Computed values

1. Ba2PbInO6 (C2/m): r2SCAN+rVV10 optical transmission window width above the lowest-energy plasmon 0.14 eV, hyperbolic bandwidth 0.00 eV, C* 6, perceptual lightness L* 35, color coordinate a* -3, CIE b* -6
2. tetragonal Na4Li2GeSbS2 (P42/mcm, no. 132): DFT (r2SCAN) optical transmission window width above the lowest-energy plasmon 0.00 eV, hyperbolic bandwidth 0.89 eV, C* 7, perceptual lightness L* 74, color coordinate a* -1, CIE b* 7